Simulation summary

Calculations on MgZr4O9 (space group C2/m) with r2SCAN meta-GGA yield an electron Fröhlich coupling constant of 4.15, a polaron binding energy for electrons of 348 meV, a hole Fröhlich parameter αh of 6.56 and an average longitudinal optical (LO) phonon energy of 79 meV.
With r2SCAN meta-GGA, we obtain for triclinic BaAl₂(P₂O₇)₂ (space group P-1) an electron Fröhlich coupling constant of 3.19, a polaron binding energy for electrons of 207 meV, an electron polaron effective mass of 1.3 m_e, a hole Fröhlich parameter αh of 8.52 and an average longitudinal optical (LO) phonon energy of 62 meV.
Calculations on Cs2PdCl4 (space group P4/mmm) with r2SCAN+rVV10 and r2SCAN yield an electron Fröhlich coupling constant of 6.55 and an average longitudinal optical (LO) phonon energy of 14 meV.
Calculations on Ga2Al2GeO8 (space group C2/m) with r2SCAN meta-GGA yield an electron Fröhlich coupling constant of 1.46, a polaron binding energy for electrons of 129 meV, an electron polaron effective mass of 0.48 m_e, a hole Fröhlich parameter αh of 5.25, a polaronic binding energy of a hole of 492 meV and an average longitudinal optical (LO) phonon energy of 86 meV.
Calculations on orthorhombic K₂SiP₂ (space group Ibam) with r2SCAN+rVV10 and r2SCAN yield an electron Fröhlich coupling constant of 1.66, a polaron binding energy for electrons of 50 meV, an electron polaron effective mass of 1.0 m_e, a hole Fröhlich parameter αh of 2.19, a polaronic binding energy of a hole of 64 meV and a polaronic hole mass of 1.7 m_e.
Calculations on triclinic NaYP₂S₆ (space group P-1) with r2SCAN meta-GGA yield an electron Fröhlich coupling constant of 2.58, a polaron binding energy for electrons of 70 meV, an electron polaron effective mass of 1.9 m_e and an average longitudinal optical (LO) phonon energy of 26 meV.
Calculations on KNdW2O8 (space group C2/m) with r2SCAN meta-GGA yield an electron Fröhlich coupling constant of 4.19, a polaron binding energy for electrons of 261 meV, an electron polaron effective mass of 6.1 m_e, a hole Fröhlich parameter αh of 5.88 and an average longitudinal optical (LO) phonon energy of 59 meV.
Calculations on monoclinic LiLa₂NbO₆ (space group P2₁/c) with r2SCAN meta-GGA yield an electron Fröhlich coupling constant of 4.31, a polaron binding energy for electrons of 316 meV, an electron polaron effective mass of 8.1 m_e and an average longitudinal optical (LO) phonon energy of 69 meV.
With r2SCAN+rVV10 and r2SCAN, we obtain for tetragonal AgIn₅Se₄S₄ (space group P-42m) an electron Fröhlich coupling constant of 0.568, a polaron binding energy for electrons of 14 meV, an electron polaron effective mass of 0.17 m_e, a hole Fröhlich parameter αh of 1.93, a polaronic binding energy of a hole of 47 meV and a polaronic hole mass of 2.2 m_e.
Calculations on tetragonal In₂TeS₂ (space group I4₁md) with r2SCAN+rVV10 and r2SCAN yield an electron Fröhlich coupling constant of 0.715, a polaron binding energy for electrons of 18 meV, an electron polaron effective mass of 0.26 m_e and an average longitudinal optical (LO) phonon energy of 25 meV.
With r2SCAN meta-GGA, we obtain for rhombohedral AgTaO₃ (space group R3c) an electron Fröhlich coupling constant of 1.80, a polaron binding energy for electrons of 141 meV, an electron polaron effective mass of 0.80 m_e and an average longitudinal optical (LO) phonon energy of 76 meV.
Calculations on trigonal BaMg₂P₂ (space group P-3m1) with r2SCAN+rVV10 and r2SCAN yield an electron Fröhlich coupling constant of 0.967, a polaron binding energy for electrons of 35 meV, an electron polaron effective mass of 0.51 m_e, a hole Fröhlich parameter αh of 1.11, a polaronic binding energy of a hole of 40 meV and a polaronic hole mass of 0.81 m_e.
Calculations on orthorhombic CaCrO₄ (space group Cmcm) with r2SCAN meta-GGA yield an electron Fröhlich coupling constant of 7.08, a hole Fröhlich parameter αh of 6.44 and an average longitudinal optical (LO) phonon energy of 47 meV.
Calculations on orthorhombic GeB₃ (space group Imma) with r2SCAN meta-GGA yield an electron Fröhlich coupling constant of 0.199, a polaron binding energy for electrons of 6.7 meV, an electron polaron effective mass of 0.55 m_e and an average longitudinal optical (LO) phonon energy of 34 meV.
With r2SCAN+rVV10 and r2SCAN, we obtain for SrMg2Sb2 (space group P-3m1) an electron Fröhlich coupling constant of 0.704, a polaron binding energy for electrons of 17 meV, an electron polaron effective mass of 0.37 m_e, a hole Fröhlich parameter αh of 0.696, a polaronic binding energy of a hole of 17 meV and a polaronic hole mass of 0.52 m_e.
Calculations on trigonal BaCa₂MgSi₂O₈ (space group P-3) with r2SCAN meta-GGA yield an electron Fröhlich coupling constant of 2.52, a polaron binding energy for electrons of 150 meV, an electron polaron effective mass of 0.71 m_e, a hole Fröhlich parameter αh of 9.50 and an average longitudinal optical (LO) phonon energy of 57 meV.
With r2SCAN meta-GGA, we obtain for triclinic SrCaYBiO₆ (space group P-1) an electron Fröhlich coupling constant of 2.62, a polaron binding energy for electrons of 148 meV, an electron polaron effective mass of 1.2 m_e and an average longitudinal optical (LO) phonon energy of 54 meV.
With r2SCAN meta-GGA, we obtain for orthorhombic LiBr·H₂O (space group Cmcm) an electron Fröhlich coupling constant of 2.91, a polaron binding energy for electrons of 128 meV, an electron polaron effective mass of 0.72 m_e and an average longitudinal optical (LO) phonon energy of 42 meV.
Calculations on monoclinic Mg(HSO₄)₂ (space group P2₁/c) with r2SCAN meta-GGA yield an electron Fröhlich coupling constant of 2.32, a polaron binding energy for electrons of 179 meV, an electron polaron effective mass of 0.86 m_e, a hole Fröhlich parameter αh of 6.19 and an average longitudinal optical (LO) phonon energy of 75 meV.
Calculations on trigonal Bi₂Mg₄O₉ (space group P-3c1) with r2SCAN meta-GGA yield an electron Fröhlich coupling constant of 1.14, a polaron binding energy for electrons of 80 meV, an electron polaron effective mass of 0.41 m_e and an average longitudinal optical (LO) phonon energy of 69 meV.
With r2SCAN+rVV10 and r2SCAN, we obtain for AlAsSe3 (space group C2/m) an electron Fröhlich coupling constant of 0.510, a polaron binding energy for electrons of 16 meV, an electron polaron effective mass of 0.33 m_e and an average longitudinal optical (LO) phonon energy of 33 meV.
Calculations on monoclinic LaSiTe₃ (space group P2₁/c) with r2SCAN+rVV10 and r2SCAN yield an electron Fröhlich coupling constant of 1.14, a polaron binding energy for electrons of 20 meV, an electron polaron effective mass of 1.0 m_e, a hole Fröhlich parameter αh of 1.18, a polaronic binding energy of a hole of 21 meV and a polaronic hole mass of 0.99 m_e.
Calculations on LiNbO2 (space group P63/mmc) with r2SCAN meta-GGA yield an electron Fröhlich coupling constant of 1.64, a polaron binding energy for electrons of 110 meV, a hole Fröhlich parameter αh of 0.843, a polaronic binding energy of a hole of 56 meV and a polaronic hole mass of 0.80 m_e.
With r2SCAN meta-GGA, we obtain for rhombohedral ScF₃ (space group R-3c) an electron Fröhlich coupling constant of 7.37 and an average longitudinal optical (LO) phonon energy of 67 meV.
Calculations on trigonal MgZnSeS (space group P3m1) with r2SCAN meta-GGA yield an electron Fröhlich coupling constant of 0.602, a polaron binding energy for electrons of 24 meV, an electron polaron effective mass of 0.20 m_e, a hole Fröhlich parameter αh of 1.32, a polaronic binding energy of a hole of 54 meV and a polaronic hole mass of 1.3 m_e.
With r2SCAN meta-GGA, we obtain for tetragonal AgZn₂BO₄ (space group I-42m) an electron Fröhlich coupling constant of 1.11, a polaron binding energy for electrons of 74 meV, an electron polaron effective mass of 0.37 m_e, a hole Fröhlich parameter αh of 2.67, a polaronic binding energy of a hole of 181 meV and a polaronic hole mass of 2.9 m_e.
With r2SCAN meta-GGA, we obtain for LaMgCuP2 (space group P3m1) an electron Fröhlich coupling constant of 0.545, a polaron binding energy for electrons of 19 meV, an electron polaron effective mass of 0.62 m_e, a hole Fröhlich parameter αh of 0.496, a polaronic binding energy of a hole of 17 meV and a polaronic hole mass of 0.58 m_e.
With r2SCAN meta-GGA, we obtain for rhombohedral ZnAl₁₀O₁₆ (space group R3m) an electron Fröhlich coupling constant of 1.61, a polaron binding energy for electrons of 162 meV, an electron polaron effective mass of 0.55 m_e, a hole Fröhlich parameter αh of 6.47 and an average longitudinal optical (LO) phonon energy of 99 meV.
Calculations on high-temperature La₂WO₆ with r2SCAN meta-GGA yield an electron Fröhlich coupling constant of 3.63, a polaron binding energy for electrons of 241 meV and an average longitudinal optical (LO) phonon energy of 63 meV.
Calculations on rhombohedral NaSmSe₂ (space group R-3m) with r2SCAN+rVV10 and r2SCAN yield an electron Fröhlich coupling constant of 1.74, a polaron binding energy for electrons of 47 meV, an electron polaron effective mass of 0.69 m_e and an average longitudinal optical (LO) phonon energy of 27 meV.
With r2SCAN meta-GGA, we obtain for calcium bromapatite (Ca₅(PO₄)₃Br) an electron Fröhlich coupling constant of 2.86, a polaron binding energy for electrons of 157 meV, an electron polaron effective mass of 0.90 m_e and an average longitudinal optical (LO) phonon energy of 53 meV.
With r2SCAN+rVV10 and r2SCAN, we obtain for herzenbergite (SnS) an electron Fröhlich coupling constant of 0.459, a polaron binding energy for electrons of 15 meV, an electron polaron effective mass of 0.26 m_e, a hole Fröhlich parameter αh of 0.624, a polaronic binding energy of a hole of 21 meV and a polaronic hole mass of 0.48 m_e.